First-principles data

orthorhombic CoPdRhV [Pmmm, #47] | r2SCAN meta-GGA (remark: doubtful; another spin order may be lower) | net magnetic moment: 0.76 μB/formula unit
rhombohedral HfMgO6ScTi [R3, #146] | r2SCAN meta-GGA (remark: the magnetic order is undecided) | magnetic moment: 1.0 μB per formula unit
SrMn2O4 [P2/c] | r2SCAN+U+rVV10 | total magnetic moment per formula unit: 0.00 μB
hexagonal AlN2Ta [P63/mmc, #194] | r2SCAN meta-GGA | total magnetic moment per formula unit: 0.00 μB
rhombohedral C2Sn2TaTi2 [R-3m, #166] | r2SCAN meta-GGA | net moment per formula unit: 0.00 μB
zinc-blende InAs [F-43m] | DFT (PBE) | total magnetic moment: 0.00 μB per formula unit
trigonal CoRh2 [P-3m1, #164] | DFT (PBEsol) (remark: other calculations of this phase find no net moment) | magnetic moment: 1.79 μB per formula unit
orthorhombic GaHf3N [Cmcm, #63] | r2SCAN meta-GGA | net moment per formula unit: 0.00 μB
tetragonal Co4Mn [I4/m, #87] | HISS (remark: doubtful: it relaxed to a cell whose proportions differ from the given one's by over 8%; another spin order may be lower) | total moment μ_tot: 12.18 μB per formula unit
tetragonal Al4FeMn [P4/mmm, #123] | PBEsol+SOC (remark: other calculations of this phase find no net moment) | total magnetic moment: 0.96 μB/formula unit
rhombohedral Al5CaLa3O10Si6Th4Zn [R3m, #160] | r2SCAN meta-GGA | magnetic moment: 0.00 μB per formula unit
Fe4MnO8 [C2/m] | PBE+U | magnetic moment: 3.00 μB per formula unit